Calculations on As3In4P [No. 8] with r²SCAN+rVV10 yield a unit cell volume of 438.9 Å³ and a number of formula units Z of 2. With PBE, we obtain for AsK3Pd [No. 63] a unit cell volume of 670.2 Å³ and a number of atoms in the cell of 20. With Stillinger-Weber (force field), we obtain for ZnCd3S2Se2 [Pm] a unit cell volume of 199.1 Å³ and a number of atoms in the cell of 8. Calculations on Ge2MgO8Zn3 [No. 8] with PBEsol yield a unit cell volume of 269.3 Å³ and a number of atoms in the cell of 28. With r2SCAN, we obtain for Al3Pd4Si [No. 146] a unit cell volume (hexagonal axes) of 341.3 Å³ and a number of formula units Z of 3. With r2SCAN, we obtain for tantalum(III) nitride [No. 186] a unit cell volume (Z = 2) of 51.78 Å³. Calculations on Hf8N5 [No. 115] with r2SCAN yield a unit cell volume (13 atoms) of 185.2 Å³. With r2SCAN, we obtain for F5ORb2V [No. 107] a unit cell volume of 310.3 Å³ and a number of formula units Z of 2. Calculations on MgTe2Zn [No. 160] with PBEsol yield a unit cell volume (hexagonal axes) of 365.7 Å³, a number of formula units Z of 3 and a volume per atom of 30.47 Å³. Calculations on HfTiO4 [C2/m] with MACE-MPA-0 (machine-learned potential) yield a unit cell volume (24 atoms) of 315.2 Å³. With rSCAN, we obtain for NbPt2W [No. 65] a unit cell volume (8 atoms) of 125.7 Å³. With HSE06, we obtain for As2NiSrTa [No. 22] a unit cell volume of 413.6 Å³ and a number of atoms in the cell of 20. Calculations on fluorite-type CoSi2 [Fm-3m] with LDA yield a unit cell volume (Z = 4) of 147.7 Å³. Calculations on AlAu2InS2Se2 [No. 5] with MACE-MPA-0+D3(BJ) (machine-learned potential) yield a unit cell volume of 385.4 Å³ and a number of formula units Z of 2. With PBEsol, we obtain for B2N2Zn [No. 164] a unit cell volume of 109.9 Å³, a number of formula units Z of 2 and a volume per atom of 10.99 Å³. With r2SCAN, we obtain for KMgZn3Bi3 [R3m] a unit cell volume (hexagonal axes) of 703.5 Å³ and a number of atoms in the cell of 24. With r²SCAN+rVV10, we obtain for F4HgTl2 [No. 139] a unit cell volume of 273.8 Å³ and a number of formula units Z of 2. Calculations on chalcopyrite copper gallium ditelluride with PBEsol+D3 yield a unit cell volume (16 atoms) of 423.9 Å³. Calculations on BiInTe [No. 62] with PBEsol yield a unit cell volume of 398.6 Å³ and a number of formula units Z of 4. With r²SCAN+D3(BJ)-ATM, we obtain for cadmium pyrotantalate [No. 227] a unit cell volume of 1116 Å³ and a number of formula units Z of 8. Calculations on HfZrTi2Si2 [Cm] with r2SCAN yield a unit cell volume of 207.3 Å³ and a number of formula units Z of 2. Calculations on InPbCrF6 [P3] with r²SCAN+rVV10 yield a unit cell volume (Z = 1) of 130.8 Å³. With PBEsol, we obtain for C5Si4W [No. 160] a unit cell volume (hexagonal axes, Z = 3) of 324.8 Å³ and a volume per atom of 10.83 Å³. Calculations on Cl4Li2Mg [No. 65] with WC yield a unit cell volume (Z = 2) of 271.6 Å³ and a volume per atom of 19.40 Å³. Calculations on BeHfSi [No. 47] with optB86b-vdW yield a unit cell volume of 84.66 Å³ and a number of atoms in the cell of 6. Calculations on CuInPt2 [No. 123] with PBE yield a unit cell volume of 64.06 Å³, a number of atoms in the cell of 4 and a volume per atom of 16.01 Å³. Calculations on ScB2As3 [P-6m2] with optB88-vdW yield a unit cell volume of 210.6 Å³ and a number of formula units Z of 2. With r2SCAN, we obtain for C3Ta5 [No. 61] a unit cell volume (Z = 8) of 841.6 Å³. With CAM-B3LYP, we obtain for Cu2GeHgSSe3 [No. 8] a unit cell volume of 365.8 Å³ and a number of formula units Z of 2. With LDA, we obtain for Cs2Na2SeTe [No. 99] a unit cell volume of 203.2 Å³, a number of atoms in the cell of 6 and a volume per atom of 33.87 Å³. Calculations on Ag16CdIIn15S15Se16 [No. 1] with HSEsol yield a unit cell volume of 1647 Å³ and a number of formula units Z of 1. Calculations on K2S6TaZr [No. 225] with MACE-MPA-0 (machine-learned potential) yield a unit cell volume of 989.2 Å³, a number of atoms in the cell of 40 and a volume per atom of 24.73 Å³.